Computed values

DFT (r2SCAN) predicts that La4 N2 P1 (No. 63) has a d_NN(La–N) of 2.39 Å and a d_NN(La–P) of 2.92 Å.
r²SCAN+rVV10 gives K2 Mg1 Te6 U2 (No. 12) a d_NN(Mg–Te) of 3.02 Å, a d_NN(U–Te) of 3.05 Å and a d_NN(K–Te) of 3.49 Å.
DFT (r2SCAN) predicts that RhPdAs (P-62m) has a d_NN(Rh–As) of 2.41 Å and a d_NN(Pd–As) of 2.56 Å.
DFT (r2SCAN) predicts that Am1 Li3 Mn1 N3 (No. 148) has a d_NN(Mn–N) of 1.80 Å, a d_NN(Li–N) of 2.00 Å and a d_NN(Am–N) of 2.42 Å.
r²SCAN+U predicts that Cr1 Cs1 F6 Rb2 (No. 2) has a d_NN(Cr–F) of 1.92 Å, a d_NN(Rb–F) of 2.79 Å and a d_NN(Cs–F) of 2.84 Å.
DFT (r2SCAN) predicts that Cu4 Ga4 Sr3 (No. 71) has a d_NN(Cu–Ga) of 2.46 Å and a d_NN(Sr–Cu) of 3.26 Å.
DFT (r2SCAN) gives Ge1 Mn1 Ti1 (No. 189) a d_NN(Mn–Ge) of 2.47 Å and a d_NN(Ti–Ge) of 2.69 Å.
DFT (r2SCAN) gives As1 Ce1 Mn1 O1 (No. 129) a d_NN(Ce–O) of 2.36 Å and a d_NN(Mn–As) of 2.54 Å.
DFT (r2SCAN) predicts that Rb3TeF8 (I-42m) has a d_NN(Te–F) of 2.07 Å and a d_NN(Rb–F) of 2.75 Å.
DFT (r2SCAN) gives Cr2 Ge1 N1 (No. 63) a d_NN(Cr–N) of 2.06 Å and a d_NN(Cr–Ge) of 2.59 Å.
DFT (r2SCAN) gives Y2NiIn8 (P4/mmm) a d_NN(Ni–In) of 2.72 Å, a shortest In–In bond length of 2.90 Å and a d_NN(Y–In) of 3.22 Å.
DFT (r2SCAN) gives Ca2 Co2 N1 P2 (No. 12) a d_NN(Co–N) of 1.80 Å, a d_NN(Co–P) of 2.21 Å and a d_NN(Ca–N) of 2.50 Å.
DFT (r2SCAN) gives Am1 Cr1 S3 (No. 62) a d_NN(Cr–S) of 2.36 Å and a d_NN(Am–S) of 2.92 Å.
DFT (r2SCAN) predicts that Ga2 Hf1 Mg1 O6 (No. 146) has a d_NN(Ga–O) of 1.91 Å, a d_NN(Hf–O) of 2.03 Å and a d_NN(Mg–O) of 2.06 Å.
r²SCAN+U predicts that CaMn2O4 marokite has a d_NN(Mn–O) of 1.90 Å and a d_NN(Ca–O) of 2.28 Å.
r²SCAN+rVV10 gives Ag2 Cr1 Te4 (No. 74) a d_NN(Cr–Te) of 2.70 Å and a d_NN(Ag–Te) of 2.72 Å.
DFT (r2SCAN) gives Gd2 Ge3 Zn6 (No. 189) a d_NN(Zn–Ge) of 2.48 Å, a shortest Zn–Zn bond length of 2.48 Å and a d_NN(Gd–Ge) of 3.09 Å.
DFT (r2SCAN) predicts that As1 S5 Y6 (No. 12) has a d_NN(Y–S) of 2.77 Å and a d_NN(Y–As) of 2.81 Å.
DFT (r2SCAN) gives O3 Si1 Yb1 (No. 221) a d_NN(Si–O) of 1.80 Å and a d_NN(Yb–O) of 2.55 Å.
DFT (r2SCAN) gives ordered ScGa2.5Al0.5 (No. 55) a d_NN(Ga–Al) of 2.84 Å and a d_NN(Sc–Ga) of 2.86 Å.
DFT (r2SCAN) predicts that Pd2Pt2Cu5 (P-1) has a shortest Cu–Cu bond length of 2.60 Å, a d_NN(Pt–Cu) of 2.61 Å and a d_NN(Pd–Cu) of 2.63 Å.
DFT (r2SCAN) predicts that Ce3 Li1 S6 (No. 36) has a d_NN(Li–S) of 2.46 Å and a d_NN(Ce–S) of 2.72 Å.
DFT (r2SCAN) gives As4 Sc2 Y1 Zr1 (No. 10) a d_NN(Sc–As) of 2.71 Å, a d_NN(Zr–As) of 2.77 Å and a d_NN(Y–As) of 2.83 Å.
r²SCAN+rVV10 gives Ca1 Ge3 Se4 (No. 6) a d_NN(Ge–Se) of 2.58 Å and a d_NN(Ca–Se) of 2.88 Å.
r²SCAN+U predicts that O12 P3 W2 (No. 14) has a d_NN(P–O) of 1.50 Å and a d_NN(W–O) of 1.89 Å.
DFT (r2SCAN) gives Ba2 In3 Pt2 (No. 12) a d_NN(Pt–In) of 2.78 Å and a d_NN(Ba–Pt) of 3.34 Å.
DFT (r2SCAN) predicts that Ce1 O8 Th3 (No. 221) has a d_NN(Ce–O) of 2.39 Å and a d_NN(Th–O) of 2.42 Å.
DFT (r2SCAN) predicts that Au11 Ba1 Ga1 (No. 12) has a d_NN(Au–Ga) of 2.54 Å, a shortest Au–Au bond length of 2.76 Å and a d_NN(Ba–Au) of 3.43 Å.
DFT (r2SCAN) predicts that N1 O5 Sc6 (No. 12) has a d_NN(Sc–N) of 2.17 Å and a d_NN(Sc–O) of 2.22 Å.
DFT (r2SCAN) predicts that Np3 O12 Pb1 Rb4 (No. 229) has a d_NN(Np–O) of 1.91 Å, a d_NN(Pb–O) of 2.45 Å and a d_NN(Rb–O) of 3.08 Å.
r²SCAN+rVV10 gives K4SbBr (C2/c) a d_NN(K–Br) of 3.28 Å and a d_NN(K–Sb) of 3.48 Å.
DFT (r2SCAN) predicts that Hf2 Ni3 Zn1 (No. 99) has a d_NN(Hf–Ni) of 2.58 Å and a d_NN(Ni–Zn) of 2.60 Å.